First-principles data

r2SCAN, harmonic, at constant volume run on Sc₂MgSi₂ [P4/mbm] finished: r²SCAN-calculated harmonic lattice heat capacity Cv at 298 K = 110.5 J/(mol K)
r2SCAN, harmonic, at constant volume run on Ti₃NbC [C2/m] finished: r²SCAN-calculated harmonic lattice heat capacity Cv at 298 K = 105.5 J/(mol K)
r2SCAN+rVV10, harmonic, at constant volume run on CuMg₂ScTe₄ [I4̄2m], element: Cu finished: r²SCAN-calculated harmonic lattice heat capacity Cv at 298 K = 189.6 J/(mol K)
r2SCAN, harmonic, at constant volume run on Mg7Ag2 [P-3m1] finished: r²SCAN-calculated harmonic lattice heat capacity Cv at 298 K = 210.6 J/(mol K)
r2SCAN, harmonic, at constant volume run on Th₂NiC [Cmcm] finished: r²SCAN-calculated harmonic lattice heat capacity Cv at 298 K = 93.6 J/(mol K)
r2SCAN, harmonic, at constant volume run on Ni₅Ge₃ [C2/c] finished: r²SCAN-calculated harmonic lattice heat capacity Cv at 298 K = 185.6 J/(mol K)
r2SCAN+rVV10, harmonic, at constant volume run on CdTh₅Se₄ [I4/m] finished: r²SCAN-calculated harmonic lattice heat capacity Cv at 298 K = 242 J/(mol K)
r2SCAN, harmonic, at constant volume run on Sr₃CaO₄ [Pm3̄m] finished: r²SCAN-calculated harmonic lattice heat capacity Cv at 298 K = 177.6 J/(mol K)
r2SCAN+rVV10, harmonic, at constant volume run on Sr₄Bi₂O [I4mm] finished: r²SCAN-calculated harmonic lattice heat capacity Cv at 298 K = 168.0 J/(mol K)
r2SCAN, harmonic, at constant volume run on Sc3ZnAl7Ge [Pmmm] finished: r²SCAN-calculated harmonic lattice heat capacity Cv at 298 K = 269 J/(mol K)
r2SCAN+rVV10, harmonic, at constant volume run on CuMgCdInSe₄ [I4̄] finished: r²SCAN-calculated harmonic lattice heat capacity Cv at 298 K = 189.6 J/(mol K)
r2SCAN, harmonic, at constant volume run on Na₃BaGe₃ [P6₃/m] finished: r²SCAN-calculated harmonic lattice heat capacity Cv at 298 K = 168.7 J/(mol K)
r2SCAN, harmonic, at constant volume run on WB [Pnma] finished: r²SCAN-calculated harmonic lattice heat capacity Cv at 298 K = 37.4 J/(mol K); vs observed: WB (I41/amd): heat capacity = 33.52 J/(mol K) (298.16 K)
r2SCAN, harmonic, at constant volume run on Ti3SiN2 [P63/mmc] finished: r²SCAN-calculated harmonic lattice heat capacity Cv at 298 K = 114.6 J/(mol K)
r2SCAN, harmonic, at constant volume run on Y₄HfN₅ [C2/m] finished: r²SCAN-calculated harmonic lattice heat capacity Cv at 298 K = 203 J/(mol K)
r2SCAN, harmonic, at constant volume run on Heusler Pd₂HfAl finished: r²SCAN-calculated harmonic lattice heat capacity Cv at 298 K = 95.6 J/(mol K)
r2SCAN, harmonic, at constant volume run on TaN [Pm] finished: r²SCAN-calculated harmonic lattice heat capacity Cv at 298 K = 36.4 J/(mol K); vs observed: TaN (ε, hexagonal, P-62m): heat capacity = 41 J/(mol K)
r2SCAN, harmonic, at constant volume run on Tb₁₁CdAuGe₈Si₃O₄₂ [P3̄m1], element: Ge finished: r²SCAN-calculated harmonic lattice heat capacity Cv at 298 K = 1208 J/(mol K)
r2SCAN, harmonic, at constant volume run on Sc₂Ta₃Ge₄ [Pnma] finished: r²SCAN-calculated harmonic lattice heat capacity Cv at 298 K = 209.7 J/(mol K)
r2SCAN, harmonic, at constant volume run on fcc NiH, element: H finished: r²SCAN-calculated harmonic lattice heat capacity Cv at 298 K = 34.0 J/(mol K)
r2SCAN, harmonic, at constant volume run on Cs4GaAlBi4 [P21/m], element: Cs finished: r²SCAN-calculated harmonic lattice heat capacity Cv at 298 K = 244 J/(mol K)
r2SCAN+rVV10, harmonic, at constant volume run on Rb₂PbAc₆SnTe₆ [Fm3̄m] finished: r²SCAN-calculated harmonic lattice heat capacity Cv at 298 K = 394 J/(mol K)
r2SCAN, harmonic, at constant volume run on WP [P6̄m2] finished: r²SCAN-calculated harmonic lattice heat capacity Cv at 298 K = 42.6 J/(mol K)
r2SCAN, harmonic, at constant volume run on YCuZn₄ [P6̄m2], element: Zn finished: r²SCAN-calculated harmonic lattice heat capacity Cv at 298 K = 143.4 J/(mol K)
r2SCAN+rVV10, harmonic, at constant volume run on Ba₂AgBi [Fm3̄m], element: Ag finished: r²SCAN-calculated harmonic lattice heat capacity Cv at 298 K = 98.8 J/(mol K)
r2SCAN, harmonic, at constant volume run on LiEr₄Ge₄ [Pnma] finished: r²SCAN-calculated harmonic lattice heat capacity Cv at 298 K = 213.3 J/(mol K)
r2SCAN+rVV10, harmonic, at constant volume run on beta-Li₂BeSiO₄, element: Li finished: r²SCAN-calculated harmonic lattice heat capacity Cv at 298 K = 120.8 J/(mol K)
r2SCAN, harmonic, at constant volume run on Zr3Tc [Immm] finished: r²SCAN-calculated harmonic lattice heat capacity Cv at 298 K = 95.6 J/(mol K)
r2SCAN+rVV10, harmonic, at constant volume run on Ta₂Se [P4/nmm] finished: r²SCAN-calculated harmonic lattice heat capacity Cv at 298 K = 71.7 J/(mol K)
r2SCAN, harmonic, at constant volume run on Ti₃Ni₁₁H₂ [Cmmm] finished: r²SCAN-calculated harmonic lattice heat capacity Cv at 298 K = 339 J/(mol K)
r2SCAN, harmonic, at constant volume run on VW [Pm-3m] finished: r²SCAN-calculated harmonic lattice heat capacity Cv at 298 K = 45.6 J/(mol K)
r2SCAN, harmonic, at constant volume run on K₂PdS [Cmcm] finished: r²SCAN-calculated harmonic lattice heat capacity Cv at 298 K = 95.6 J/(mol K)